Simulation summary

1. rhombohedral CdHgSTe (#160): DFT (PBEsol) unit-cell volume (hexagonal axes, 24 atoms) 706.5 Å³, volume per atom 29.44 Å³